When PbSc2ZrO6 [P21/c] is calculated with PBEsol, the unit-cell volume is 272.4 Å³ and the number of atoms in the cell is 20.
We ran r2SCAN on CsCo₃O₆ [#63] and found that its cell volume V is 572.4 Å³, its number of atoms in the cell is 40 and its volume per atom is 14.31 Å³.
When orthorhombic EuF₃ is calculated with r2SCAN, the cell volume (16 atoms) is 204.1 Å³.
When NiPtAu₂ [#187] is calculated with r2SCAN, the unit cell volume (Z = 1) is 61.74 Å³.
We ran LAK on Sn₃GeO₈ [#3] and found that its volume of the conventional unit cell is 135.9 Å³ and its number of formula units Z is 1.
We ran PBE on MgMnO2 [R3m] and found that its unit cell volume (hexagonal axes, Z = 6) is 311.6 Å³ and its volume per atom is 12.98 Å³.
We ran HSE06 on Cs₂MgBr₂Cl₂ [#139] and found that its unit-cell volume (Z = 2) is 479.4 Å³.
We ran revPBE+D3 on AuSe [#12] and found that its cell volume V is 170.6 Å³ and its number of atoms in the cell is 8.
When Ge2BiSb3Se8 [Cm] is calculated with vdW-DF2, the unit cell volume (28 atoms) is 886.5 Å³ and the volume per atom is 31.66 Å³.
We ran r2SCAN+D3(BJ) on C8H9FN2O3 [P-1] and found that its unit cell volume is 404.5 Å³, its number of atoms in the cell is 46 and its volume per atom is 8.793 Å³.
We ran LDA on NbTaC₂ [#166] and found that its conventional cell volume (hexagonal axes) is 129.4 Å³ and its number of formula units Z is 3.
When thiospinel ZnCr₂S₄ is calculated with CHGNet 0.3.0 (machine-learned potential), the volume of the conventional unit cell is 1008 Å³ and the number of atoms in the cell is 56.